{"formula": "CoGeTi4", "sg": "P4/mcc", "xc": "r²SCAN", "reflectance at 450 nm [%]": 51, "reflectance at 550 nm [%]": 50, "reflectance at 633 nm [%]": 51, "reflectance at 650 nm [%]": 52}
{"formula": "CsKC2", "sg": "Pnma", "case": "(010) surface, 8.8 Å film", "xc": "r²SCAN+SOC", "remark": "doubtful: it includes the strain energy of another functional's geometry", "surface energy σ [J m⁻²]": 0.30}
{"formula": "In3Pd12Ta", "sg": "P4/mmm", "xc": "r²SCAN", "ε2 at 0.5 eV excluding the intraband (Drude) term": 47, "ε2 at 0.75 eV excluding the intraband (Drude) term": 44, "ε2 at 1 eV excluding the intraband (Drude) term": 29, "ε2 at 1.25 eV excluding the intraband (Drude) term": 32, "ε2 at 1.5 eV excluding the intraband (Drude) term": 39, "ε2 at 2 eV excluding the intraband (Drude) term": 33}
{"formula": "rhombohedral Ba3W2O9 (01-12) deposited on orthorhombic antiperovskite Sr3SiO (100)", "xc": "r²SCAN+rVV10", "work of separation W_sep [J m⁻²]": 0.701, "minimum interfacial distance [Å]": 2.46}
{"formula": "Ti2Mn4Al3", "sg": "P-3m1", "case": "(10-13) surface", "xc": "r²SCAN", "work function φ [eV]": 4.26}
{"formula": "GeO4Ti", "sg": "Cmmm", "case": "H interstitial (H_i)", "xc": "DD-RSH-CAM", "remark": "further charges may be stable", "(+1/0) donor level above the valence band [eV]": 3.52}
{"formula": "Ce2LiNa3S6", "sg": "C2/m", "xc": "r²SCAN", "mean Bader basin volume V_Bader of Na [Å^3]": 9.4, "mean Bader basin volume V_Bader of Li [Å^3]": 4.2, "mean Bader basin volume V_Bader of Ce [Å^3]": 18.2, "mean Bader basin volume V_Bader of S [Å^3]": 34.0}
{"formula": "BiCu8", "sg": "P21/c", "xc": "r²SCAN", "calculated density [g cm⁻³]": 9.36, "formation energy ΔEcp relative to the most competing phases [meV/atom]": 21, "cohesive energy Ec [eV atom⁻¹]": 3.69, "N(EF) [per eV per atom]": 0.28}
{"formula": "Na4O8Rh3Tl", "sg": "R-3m", "xc": "HSE06", "calculated bandgap [eV]": 2.94}
{"formula": "AgF2O2P", "sg": "C2/c", "xc": "r²SCAN", "energy above the convex hull [meV/atom]": 0.0, "cohesive energy Ec [eV atom⁻¹]": 4.35, "calculated density [g cm⁻³]": 3.68}
{"formula": "FrInTe", "sg": "Cmcm", "xc": "r²SCAN+rVV10", "principal EFG component Vzz at the Fr site [×10²¹ V/m²]": -6.62, "Fr quadrupolar asymmetry parameter ηQ": 0.04, "principal EFG component Vzz at the In site [×10²¹ V/m²]": -13.1, "In quadrupolar asymmetry parameter ηQ": 0.48, "absolute value of the nuclear quadrupole coupling constant of indium [MHz]": 244, "highest NQR transition frequency for In [MHz]": 39.9}
{"formula": "B4N3Ni4Y3", "sg": "I4/mmm", "xc": "r²SCAN", "remark": "metallic, and in good metals electrons carry most of the heat", "B/G": 1.81, "vl [km s⁻¹]": 7.38, "shear-wave speed cs [km s⁻¹]": 4.16, "Debye sound velocity vD [km s⁻¹]": 4.63, "Debye temperature [K]": 620, "minimum lattice thermal conductivity κ_min [W m⁻¹ K⁻¹]": 1.8}